In6MgY5 [Immm] | r²SCAN | resistivity × MFP, worst axis 33.4 ×10⁻¹⁶ Ω m²
Ni7CoFe4 [P-1] | r²SCAN | resistivity × MFP, worst axis 11.2 ×10⁻¹⁶ Ω m² | spin polarization P of the electric current 84 %
C14 Laves phase Mg2Yb | r²SCAN | resistivity × MFP, worst axis 16.5 ×10⁻¹⁶ Ω m²
KLiIrBr6 [P-31c] | r2SCAN+rVV10 | resistivity × MFP, worst axis 669 ×10⁻¹⁶ Ω m² | spin polarization P of the electric current -100 %
CrLaN2 [Cmce] | r²SCAN | resistivity × MFP, worst axis 36.3 ×10⁻¹⁶ Ω m²
Pd2CaP [Pnma] | r²SCAN | resistivity × MFP, worst axis 52.6 ×10⁻¹⁶ Ω m²
In3Ba2Ge [Pmm2] | r²SCAN | resistivity × MFP, worst axis 42.6 ×10⁻¹⁶ Ω m²
NbPbS2 [P63/mmc] | r²SCAN | resistivity × MFP, worst axis 53.5 ×10⁻¹⁶ Ω m²
Ca4RhN [C2/c] | r²SCAN | resistivity × MFP, worst axis 48.0 ×10⁻¹⁶ Ω m²
W5Si3-type Cr5Si3 | r²SCAN | resistivity × MFP, worst axis 56.5 ×10⁻¹⁶ Ω m²
Ba2Ni2Si [R-3m] | r2SCAN+rVV10 | resistivity × MFP, worst axis 68.4 ×10⁻¹⁶ Ω m² | spin polarization P of the electric current 19 %
Ti2CrS6 [C2/m] | r2SCAN+rVV10 | resistivity × MFP, worst axis 75.5 ×10⁻¹⁶ Ω m² | spin polarization P of the electric current -2 %